Simulation summary

Task: estimate the r2SCAN result for NH4La(SO4)2 [P21/m].
Answer: E_f -1.67 eV atom⁻¹

Task: estimate the r2SCAN result for TlNbWO6 [Imma].
Answer: E_f -2.35 eV atom⁻¹

Task: estimate the r2SCAN+U result for CuTa2O6 [C2/m].
Answer: E_f -2.59 eV atom⁻¹

Q: What does PET-OMAD-S (machine-learned potential) give for Sn5SSe3Te [R3m]?
A: The E_f is -0.41 eV atom⁻¹.

Task: estimate the r2SCAN result for MoNi3Pd3 [P63/m].
Answer: E_f 0.00 eV atom⁻¹

Q: What does r2SCAN+rVV10 give for Cs6WCl12 [R-3]?
A: The E_f is -1.78 eV atom⁻¹.

Q: What does r2SCAN+rVV10 give for barium phosphinate [Ccce]?
A: The E_f is -1.65 eV atom⁻¹.
Experiment gives Ba(H2PO2)2 (phase not stated) a formation enthalpy of -421.2 kcal/mol (298 K).

Q: What does revTPSS give for Cu2O(SO4) [C2/m]?
A: The E_f is -0.84 eV atom⁻¹.
When it is measured, the formation enthalpy is -223.8 kcal/mol (single crystal, 298 K).